Compound & Symmetry & Functional & Result \\
\hline
niobium subcarbide (Nb2C) & Pnnm & r2SCAN & bare conduction-electron plasma energy Ep 3.85 eV; minimum principal-axis bare plasma energy ħω_p,min 3.74 eV; first (lowest) plasmon energy 21.82 eV; solar absorptance at zero transmittance 45 %; daylight transmittance of a 10 nm film 21 %; hyperbolic bandwidth 0.00 eV \\
Sc3Ru & Cmcm & r2SCAN & bare conduction-electron plasma energy Ep 2.39 eV; minimum principal-axis bare plasma energy ħω_p,min 1.86 eV; first (lowest) plasmon energy 12.79 eV; plasmonic quality factor −ε1/ε2 at 633 nm 0.06; solar absorptance at zero transmittance 44 %; daylight transmittance of a 10 nm film 25 % \\
Ca2InSn3 & Cmmm & r2SCAN & bare conduction-electron plasma energy Ep 5.83 eV; minimum principal-axis bare plasma energy ħω_p,min 4.75 eV; first (lowest) plasmon energy 12.54 eV; plasmonic quality factor −ε1/ε2 at 633 nm 0.92; solar absorptance at zero transmittance 26 %; daylight transmittance of a 10 nm film 24 % \\
BaSr2Ag3 & P4/mmm & r2SCAN & bare conduction-electron plasma energy Ep 4.20 eV; minimum principal-axis bare plasma energy ħω_p,min 4.10 eV; first (lowest) plasmon energy 6.96 eV; solar absorptance at zero transmittance 43 %; daylight transmittance of a 10 nm film 41 %; hyperbolic bandwidth 0.00 eV \\
RbLi4Ag3F12 & Im-3 & r2SCAN & bare conduction-electron plasma energy Ep 0.14 eV; first (lowest) plasmon energy 4.31 eV; interband threshold energy Eib 3.06 eV; width Δ(ħω) of the transparency band above the plasmon 0.00 eV; solar absorptance at zero transmittance 89 %; daylight transmittance of a 10 nm film 94 % \\
Mg3Pd3Ga2 & Cmcm & r2SCAN & bare conduction-electron plasma energy Ep 5.40 eV; minimum principal-axis bare plasma energy ħω_p,min 4.45 eV; first (lowest) plasmon energy 13.45 eV; plasmonic quality factor −ε1/ε2 at 633 nm 1.5; solar absorptance at zero transmittance 25 %; daylight transmittance of a 10 nm film 39 % \\
ScZrPd2Sn2 & R3m & r2SCAN & bare conduction-electron plasma energy Ep 2.81 eV; minimum principal-axis bare plasma energy ħω_p,min 2.42 eV; first (lowest) plasmon energy 13.68 eV; solar absorptance at zero transmittance 57 %; daylight transmittance of a 10 nm film 25 %; hyperbolic bandwidth 0.00 eV \\
Sc6NiSe2 & P-62m & r2SCAN & bare conduction-electron plasma energy Ep 2.22 eV; minimum principal-axis bare plasma energy ħω_p,min 1.39 eV; first (lowest) plasmon energy 10.03 eV; plasmonic quality factor −ε1/ε2 at 633 nm 0.07; solar absorptance at zero transmittance 48 %; daylight transmittance of a 10 nm film 34 % \\
Ti2CdC & P63/mmc & r2SCAN & bare conduction-electron plasma energy Ep 4.18 eV; minimum principal-axis bare plasma energy ħω_p,min 2.00 eV; first (lowest) plasmon energy 12.45 eV; solar absorptance at zero transmittance 48 %; daylight transmittance of a 10 nm film 34 %; hyperbolic bandwidth 0.00 eV \\
Sr3Au2Al9 & Immm & r2SCAN & bare conduction-electron plasma energy Ep 4.05 eV; minimum principal-axis bare plasma energy ħω_p,min 3.42 eV; first (lowest) plasmon energy 13.43 eV; plasmonic quality factor −ε1/ε2 at 633 nm 0.08; solar absorptance at zero transmittance 38 %; daylight transmittance of a 10 nm film 19 % \\
Ni8Si2P & C2/m & r2SCAN & bare conduction-electron plasma energy Ep 3.78 eV; minimum principal-axis bare plasma energy ħω_p,min 2.47 eV; first (lowest) plasmon energy 20.26 eV; plasmonic quality factor −ε1/ε2 at 633 nm 0.03; solar absorptance at zero transmittance 43 %; daylight transmittance of a 10 nm film 25 % \\
BaAuIn5 & P4/mmm & r2SCAN & bare conduction-electron plasma energy Ep 5.27 eV; minimum principal-axis bare plasma energy ħω_p,min 4.72 eV; first (lowest) plasmon energy 11.10 eV; plasmonic quality factor −ε1/ε2 at 633 nm 0.90; solar absorptance at zero transmittance 27 %; daylight transmittance of a 10 nm film 22 % \\
Sr3In2Sn4 & C2/m & r2SCAN & bare conduction-electron plasma energy Ep 2.83 eV; minimum principal-axis bare plasma energy ħω_p,min 1.98 eV; first (lowest) plasmon energy 11.36 eV; solar absorptance at zero transmittance 54 %; daylight transmittance of a 10 nm film 25 %; hyperbolic bandwidth 0.00 eV \\
KRh2P2 & I4/mmm & r2SCAN & bare conduction-electron plasma energy Ep 3.51 eV; minimum principal-axis bare plasma energy ħω_p,min 1.00 eV; first (lowest) plasmon energy 14.08 eV; solar absorptance at zero transmittance 61 %; daylight transmittance of a 10 nm film 41 %; hyperbolic bandwidth 0.30 eV \\
Ti8PtAu3 & P4/mmm & r2SCAN & bare conduction-electron plasma energy Ep 3.55 eV; minimum principal-axis bare plasma energy ħω_p,min 2.20 eV; first (lowest) plasmon energy 12.82 eV; plasmonic quality factor −ε1/ε2 at 633 nm 0.10; solar absorptance at zero transmittance 40 %; daylight transmittance of a 10 nm film 17 % \\
Ag6AlSn & P4/mmm & r2SCAN & bare conduction-electron plasma energy Ep 7.58 eV; minimum principal-axis bare plasma energy ħω_p,min 7.41 eV; plasmonic quality factor −ε1/ε2 at 633 nm 2.7; solar absorptance at zero transmittance 19 %; daylight transmittance of a 10 nm film 41 %; hyperbolic bandwidth 0.00 eV \\
molybdenum iron boride (Mo2FeB2) & Immm & r2SCAN & bare conduction-electron plasma energy Ep 3.34 eV; plasmonic quality factor −ε1/ε2 at 633 nm 0.03; solar absorptance at zero transmittance 40 %; daylight transmittance of a 10 nm film 19 %; mean ε2 over 800–2500 nm (interband only, no Drude term) 48 \\
Ag2AlSn & P4/mmm & r2SCAN & bare conduction-electron plasma energy Ep 7.29 eV; minimum principal-axis bare plasma energy ħω_p,min 5.80 eV; first (lowest) plasmon energy 12.64 eV; plasmonic quality factor −ε1/ε2 at 633 nm 0.93; solar absorptance at zero transmittance 23 %; daylight transmittance of a 10 nm film 15 % \\
Ti2Ta4Nb5 & P-1 & r2SCAN & bare conduction-electron plasma energy Ep 5.18 eV; minimum principal-axis bare plasma energy ħω_p,min 4.84 eV; first (lowest) plasmon energy 10.12 eV; plasmonic quality factor −ε1/ε2 at 633 nm 0.40; solar absorptance at zero transmittance 32 %; daylight transmittance of a 10 nm film 31 % \\
CaMg8 & I4/mmm & r2SCAN & bare conduction-electron plasma energy Ep 5.90 eV; minimum principal-axis bare plasma energy ħω_p,min 5.63 eV; first (lowest) plasmon energy 10.58 eV; plasmonic quality factor −ε1/ε2 at 633 nm 2.4; solar absorptance at zero transmittance 13 %; daylight transmittance of a 10 nm film 29 % \\
LaNi3Cu2 & P6/mmm & r2SCAN & bare conduction-electron plasma energy Ep 3.78 eV; minimum principal-axis bare plasma energy ħω_p,min 3.18 eV; first (lowest) plasmon energy 8.81 eV; plasmonic quality factor −ε1/ε2 at 633 nm 0.26; solar absorptance at zero transmittance 39 %; daylight transmittance of a 10 nm film 24 % \\
Sc6BiSb5 & C2/m & r2SCAN+rVV10 & bare conduction-electron plasma energy Ep 2.69 eV; first (lowest) plasmon energy 15.62 eV; solar absorptance at zero transmittance 55 %; daylight transmittance of a 10 nm film 28 %; hyperbolic bandwidth 0.00 eV; mean ε2 over 800–2500 nm (interband only, no Drude term) 12 \\
Pt5TlAs & P4/mmm & r2SCAN & bare conduction-electron plasma energy Ep 2.99 eV; minimum principal-axis bare plasma energy ħω_p,min 2.78 eV; first (lowest) plasmon energy 20.02 eV; plasmonic quality factor −ε1/ε2 at 633 nm 0.06; solar absorptance at zero transmittance 38 %; daylight transmittance of a 10 nm film 14 % \\
ZrNb6Sn6 & P6/mmm & r2SCAN & bare conduction-electron plasma energy Ep 2.80 eV; minimum principal-axis bare plasma energy ħω_p,min 2.60 eV; first (lowest) plasmon energy 17.27 eV; solar absorptance at zero transmittance 44 %; daylight transmittance of a 10 nm film 24 %; hyperbolic bandwidth 0.00 eV \\
MgIrIn4 & Pmma & r2SCAN & bare conduction-electron plasma energy Ep 4.09 eV; minimum principal-axis bare plasma energy ħω_p,min 3.67 eV; first (lowest) plasmon energy 12.69 eV; plasmonic quality factor −ε1/ε2 at 633 nm 0.02; solar absorptance at zero transmittance 39 %; daylight transmittance of a 10 nm film 14 % \\
TaWO6 & Fm-3m & r2SCAN & bare conduction-electron plasma energy Ep 2.27 eV; first (lowest) plasmon energy 1.06 eV; width Δ(ħω) of the transparency band above the plasmon 1.65 eV; solar absorptance at zero transmittance 78 %; daylight transmittance of a 10 nm film 93 %; mean ε2 over 800–2500 nm (interband only, no Drude term) 0.81 \\
YMgPdIn & F-43m & r2SCAN & bare conduction-electron plasma energy Ep 5.35 eV; first (lowest) plasmon energy 11.74 eV; plasmonic quality factor −ε1/ε2 at 633 nm 0.62; solar absorptance at zero transmittance 40 %; daylight transmittance of a 10 nm film 52 %; mean ε2 over 800–2500 nm (interband only, no Drude term) 29 \\
Ti6Fe5Ru & Immm & r2SCAN & bare conduction-electron plasma energy Ep 3.68 eV; minimum principal-axis bare plasma energy ħω_p,min 3.46 eV; first (lowest) plasmon energy 10.40 eV; solar absorptance at zero transmittance 44 %; daylight transmittance of a 10 nm film 11 %; hyperbolic bandwidth 0.00 eV \\
MgRu2P2 & I4/mmm & r2SCAN & bare conduction-electron plasma energy Ep 4.16 eV; minimum principal-axis bare plasma energy ħω_p,min 4.08 eV; first (lowest) plasmon energy 22.84 eV; solar absorptance at zero transmittance 53 %; daylight transmittance of a 10 nm film 33 %; hyperbolic bandwidth 0.00 eV \\
Ba3Pd4Bi2Sb2 & P-3m1 & r2SCAN+rVV10 & bare conduction-electron plasma energy Ep 3.69 eV; minimum principal-axis bare plasma energy ħω_p,min 0.39 eV; first (lowest) plasmon energy 10.71 eV; solar absorptance at zero transmittance 51 %; daylight transmittance of a 10 nm film 43 %; hyperbolic bandwidth 0.20 eV \\
Ti3Ir2Ga & P4/mmm & r2SCAN & bare conduction-electron plasma energy Ep 3.55 eV; minimum principal-axis bare plasma energy ħω_p,min 2.23 eV; first (lowest) plasmon energy 13.60 eV; solar absorptance at zero transmittance 45 %; daylight transmittance of a 10 nm film 13 %; hyperbolic bandwidth 0.00 eV \\
NbPd6Pt2 & C2/m & r2SCAN & bare conduction-electron plasma energy Ep 4.21 eV; minimum principal-axis bare plasma energy ħω_p,min 3.71 eV; first (lowest) plasmon energy 22.16 eV; plasmonic quality factor −ε1/ε2 at 633 nm 0.23; solar absorptance at zero transmittance 32 %; daylight transmittance of a 10 nm film 13 % \\